Q: What does r²SCAN+rVV10 give for delta-GaSe (P63mc) (at 600 K)?
A: The median speed (heat carriers along the worst direction) is 1.2 km/s and the median lifetime (heat carriers along the worst direction) is 43 ps.

Q: What does r²SCAN+rVV10 give for PtS2 (R-3m) (at 600 K)?
A: The median speed (heat carriers along the best direction) is 2.7 km/s and the median lifetime (heat carriers along the best direction) is 24 ps.

Task: estimate the r²SCAN result for tetragonal CuAl3P2Se2 (P-4m2) (300 K).
Answer: median speed (heat carriers along the best direction) 2.3 km/s and median lifetime (heat carriers along the best direction) 15 ps

Q: What does r²SCAN+U give for monoclinic NiV2O6 (C2/m) (300 K)?
A: The median speed (heat carriers along the best direction) is 3.1 km/s and the median lifetime (heat carriers along the best direction) is 1.8 ps.

Task: estimate the r²SCAN+rVV10 result for monoclinic La4N2Te2Se (C2/m) (600 K).
Answer: median speed (heat carriers along the worst direction) 1.4 km/s and median lifetime (heat carriers along the worst direction) 5.9 ps

Q: What does r²SCAN give for MgB2O4 (Pbcn) (at 300 K)?
A: The median speed (heat carriers along the best direction) is 5.1 km/s and the median lifetime (heat carriers along the best direction) is 1.2 ps.

Q: What does r²SCAN give for BaRhIrO6 (P312) (at 300 K)?
A: The median speed (heat carriers along the best direction) is 1.8 km/s and the median lifetime (heat carriers along the best direction) is 5.3 ps.

Task: estimate the r²SCAN result for trigonal ordered Ba0.5Sr0.5ZnOTe (P3m1) (300 K).
Answer: median speed (heat carriers along the worst direction) 1.5 km/s and median lifetime (heat carriers along the worst direction) 18 ps

Q: What does r²SCAN+rVV10 give for rhombohedral MnPSe3 (R-3) (300 K)?
A: The median speed (heat carriers along the worst direction) is 1.4 km/s and the median lifetime (heat carriers along the worst direction) is 36 ps.

Q: What does r²SCAN+rVV10 give for BaSrMgSbP (Cmc21) (at 600 K)?
A: The median speed (heat carriers along the worst direction) is 1.5 km/s and the median lifetime (heat carriers along the worst direction) is 11 ps.

Task: estimate the r²SCAN+U+rVV10 result for RbVBr3 (P63cm) (at 300 K).
Answer: median speed (heat carriers along the best direction) 1.2 km/s and median lifetime (heat carriers along the best direction) 1.5 ps

Q: What does r²SCAN give for monoclinic Ca2GaGeN (P2_1/m) (600 K)?
A: The median speed (heat carriers along the worst direction) is 2.0 km/s and the median lifetime (heat carriers along the worst direction) is 9.3 ps.